Simulation summary

crystal & space group & functional & result \\
\hline
rhombohedral CsRbAt2 & R-3m & r2SCAN & density ρ 4.53 g/cm³; decomposition energy (negative if stable) 4 meV per atom \\
CaCoF5 & C2/c & r2SCAN+U & density ρ 3.24 g/cm³; decomposition energy (negative if stable) -12 meV per atom \\
orthorhombic NiBe3Al2 & Cmcm & r2SCAN & density ρ 3.74 g/cm³; decomposition energy (negative if stable) -2 meV per atom; crystal binding energy relative to isolated atoms 4.17 eV atom⁻¹; N(EF) 0.17 per eV per atom \\
YBi3O4S2 & Cm & rev-vdW-DF2 & density ρ 8.02 g/cm³; decomposition energy (negative if stable) 44 meV per atom \\
NiCoF6 & P21/c & r2SCAN+U & density ρ 4.28 g/cm³; decomposition energy (negative if stable) 13 meV per atom \\
trigonal ZnGeTeO6 & P312 & r2SCAN & density ρ 6.19 g/cm³; crystal binding energy relative to isolated atoms 4.17 eV atom⁻¹ \\
rhombohedral NaZrTe2 & R-3m & r2SCAN & density ρ 5.44 g/cm³; decomposition energy (negative if stable) 14 meV per atom; crystal binding energy relative to isolated atoms 3.93 eV atom⁻¹; N(EF) 0.53 per eV per atom \\
CsTiF4 & Cmmm & r2SCAN & density ρ 3.70 g/cm³; crystal binding energy relative to isolated atoms 4.93 eV atom⁻¹ \\